## Be$_{2}$SiO$_{4}$ (R$\bar{3}$)
DFT-r2SCAN results
conventional cell volume (hexagonal axes): 1109 Å³
number of formula units Z: 18

## fcc Cu
DFT-PBE results
conventional cell volume (4 atoms): 47.98 Å³

## BaMg$_{2}$ (Fd$\bar{3}$m)
DFT-r2SCAN results
conventional cell volume: 822.7 Å³
number of formula units Z: 8
volume per atom: 34.28 Å³

## gray As
r2SCAN+D3(BJ) results
conventional cell volume (hexagonal axes): 129.8 Å³
number of atoms in the cell: 6

## Zn$_{3}$Al (R$\bar{3}$m)
r2SCAN+SOC results
conventional cell volume (hexagonal axes, 12 atoms): 177.8 Å³

## RbLa$_{3}$F$_{10}$ (Fm$\bar{3}$m)
DFT-r2SCAN results
conventional cell volume: 1878 Å³
number of formula units Z: 8

## InTaF$_{6}$ (R$\bar{3}$)
DFT-r2SCAN results
conventional cell volume (hexagonal axes): 616.6 Å³
number of formula units Z: 3

## L11 PtAg (R$\bar{3}$m)
DFT-r2SCAN results
conventional cell volume (hexagonal axes): 96.12 Å³
number of atoms in the cell: 6

## Li5CoN3 (C2221)
DFT-r2SCAN results
conventional cell volume: 322.2 Å³
number of atoms in the cell: 36

## BiPt$_{3}$Se$_{5}$ (R3)
DFT-r2SCAN results
conventional cell volume (hexagonal axes): 598.3 Å³
number of atoms in the cell: 27

## Sr$_{2}$NbMoO$_{6}$ (I4/m)
r2SCAN+rVV10 results
conventional cell volume (Z = 2): 257.2 Å³

## TaCo2Al (Fm-3m)
DFT-PBEsol results
conventional cell volume (Z = 4): 205.3 Å³

## Li6Hf2O7 (C2/c)
SevenNet-0+D3(BJ) (machine-learned potential) results
conventional cell volume (Z = 4): 609.9 Å³

## ScAuPtZn (F$\bar{4}$3m)
MS1 results
conventional cell volume (Z = 4): 263.0 Å³

## KBiZn$_{2}$Cl$_{8}$ (R$\bar{3}$)
r2SCAN+rVV10 results
conventional cell volume (hexagonal axes, 36 atoms): 947.9 Å³

## Y$_{6}$PbGeC$_{2}$ (Fm$\bar{3}$m)
PET-MAD-S 1.6 (machine-learned potential) results
conventional cell volume: 918.9 Å³
number of atoms in the cell: 40

## ZrS2 (Fd-3m)
DFT-HSE06 results
conventional cell volume (Z = 16): 1141 Å³

## Yb$_{2}$Cu$_{4}$As$_{3}$ (P$\bar{6}$2m)
DFT-r2SCAN results
conventional cell volume (36 atoms): 606.6 Å³

## MoOI$_{3}$Cl (Cm)
DFT (LDA) results
conventional cell volume (Z = 2): 305.9 Å³

## PtCu$_{2}$O$_{4}$ (I4$_{1}$/a)
DFT (LDA) results
conventional cell volume (28 atoms): 283.3 Å³

## Sr$_{2}$SnTiO$_{6}$ (P4/mmm)
DFT-PBEsol results
conventional cell volume (10 atoms): 126.1 Å³

## PtB (P4/nmm)
DFT-r2SCAN results
conventional cell volume (4 atoms): 46.39 Å³

## 4Hb-TaS$_{2}$
r2SCAN+D3(BJ) results
conventional cell volume (12 atoms): 230.3 Å³

## Cu$_{15}$O$_{8}$ (R$\bar{3}$m)
DFT-r2SCAN results
conventional cell volume (hexagonal axes): 894.2 Å³
number of atoms in the cell: 69